Calculated properties

At the r2SCAN meta-GGA level, BaAg2Al4 (Cmmm) shows a shortest Ag–Al distance of 2.66 angstrom and a shortest Ba–Ag distance of 3.43 angstrom.

According to DFT (PBEsol), YRhTe (F-43m) has a calculated smallest direct gap of 0.338 eV.

At the a learned potential, harmonic, on a structure that the potential relaxed and DFT didn't level, Sc5Hf3N8 (R-3m) shows a MLIP-predicted lowest ω_opt(Γ) (< 0 if imaginary) of 137 cm^-1, a highest Γ-point phonon frequency without LO-TO splitting (machine-learning potential) of 619 cm^-1, a lowest cell-doubling zone-boundary phonon frequency (MLIP, imaginary modes shown as negative) of 102 cm^-1, a wavenumber of the largest imaginary mode from a machine-learned force field (written as negative, 0 if absent) of 0 cm^-1, a maximum phonon frequency (machine-learning potential) of 619 cm^-1 and a MLIP-predicted mean phonon wavenumber of 376 cm^-1.

According to r2SCAN meta-GGA, BaCdGe (P63/mmc) has an EFG Vzz (Ge) of -5.98 ×10²¹ V/m², an EFG asymmetry parameter η at the Ge site of 0.00, an absolute value of the nuclear quadrupole coupling constant of germanium of 28.3 MHz and a highest pure quadrupole resonance frequency of germanium of 4.72 MHz.

According to r2SCAN meta-GGA, Ru3B (Cmcm) has a C11 of 558 GPa, a C12 of 212 GPa, a C13 of 193 GPa, a C22 of 545 GPa, a C23 of 257 GPa and a C33 of 494 GPa.

At the r²SCAN+rVV10 level, amorphous Ge22Sb31Se47 (at.%) (remark: a learned potential made the glass) shows a mean Born effective charge (BEC) on germanium atoms of 2.17 e, a mean Born effective charge (BEC) on antimony atoms of 1.63 e and a mean Born effective charge (BEC) on selenium atoms of -2.02 e.

At the r²SCAN+U level, BaCo(PO4)F (P212121) shows an E above hull of 0.0 meV per atom and a density of 4.87 g/cc.

According to r²SCAN+rVV10, amorphous As42Ge23Te35 (remark: a learned potential made the glass) has a density of 5.163 g/cc, an elastic modulus of 25.711 GPa, a mean coordination of 2.903, an average nearest-neighbor bond length of 2.570 angstrom and a formation energy relative to the pure elements of 0.087 eV/atom.

At the r2SCAN meta-GGA level, CsMnBr3 (P63/mmc) (remark: not the ground state; doubtful) shows a hole eff. mass (directional harmonic avg.) of 1.222 m_e.

At the r2SCAN meta-GGA level, ScTi8N11 (P-1) shows a volume per atom of 10.5 A^3/atom.

According to r²SCAN with the coupling to phonons, Ca3Cu4Si4 (Immm) has a r2SCAN Sommerfeld coefficient of 16.56 mJ/(mol K²).

At the r²SCAN+U level, Cs2MnV2O6Cl2 (Cmm2) shows a density of 3.56 g/cc.

At the r²SCAN with HSE06 band edges level, the point defect Li_Sr in BaSrAg2Te2F2 (P4mm) (Δμ at the growth limit of lowest defect ΔHf) shows a formation energy for EF in the middle of the band gap of 0.50 eV.

At the r²SCAN+rVV10 level, C2H9BKN (P21/c) shows an EFG Vzz (K) of -2.04 ×10²¹ V/m², an EFG asymmetry parameter η at the K site of 0.51, an absolute value of the nuclear quadrupole coupling constant of potassium of 2.97 MHz, a highest pure quadrupole resonance frequency of potassium of 1.55 MHz, an EFG Vzz (B) of 0.25 ×10²¹ V/m² and an EFG asymmetry parameter η at the B site of 0.07.

According to r2SCAN meta-GGA, Ga3Al5 (Fmmm) has a reflectance at 450 nm of 93 %, a reflectance at 550 nm of 92 %, a reflectance at 633 nm of 92 % and a reflectance at 650 nm of 91 %.

At the r²SCAN+rVV10 level, C9H10NO12Pr (P-1) shows a C45 of 2.6 GPa, a C46 of -2.2 GPa and a C56 of 4.7 GPa.